Computed values

Within PBE, Sn₄SbAs₃ (space group Pm3̄m) (remark: doubtful: the cell and its end members may not have kept one structure) is found to have an energy of mixing ΔE_mix (reference states: SnAs and SnSb, both in space group Fm3̄m) of 29.98 meV atom⁻¹.